compound, space group, system, theory, result
RhMgSr2O6, I4/m, "(001) surface plane, outermost layer MgRhO4, subsurface Sr2O2, from the bulk band edges", HSE06, E_vac − E_VBM 6.7 eV
PtPd6Si, R-3, -, r²SCAN, average volume per atom 15 A^3/atom